First-principles data

* Mn2NiSb [P4/nmm]: r2SCAN+rVV10 calculated electronic band gap 0.00 eV
* ilmenite-type MgSnO3 [R-3]: DD-r2SCANH with spin-orbit coupling calculated electronic band gap 5.94 eV; vs experiment: MgSnO3 (phase not stated): optical gap 3.38 eV (film, direct allowed, spray-deposited from 1:1 Mg:Sn solution, annealed at 500 C, Tauc plot)
* Cs4MgI6 [Im-3m]: DFT-HSE06 calculated electronic band gap 4.41 eV
* cubic rhenium(VI) oxide, biaxially strained by -1% in the (111) plane: DFT-PBEsol calculated electronic band gap 0.00 eV; vs experiment: unstrained ReO3 (Pm-3m): band gap 0 eV (metallic, no gap)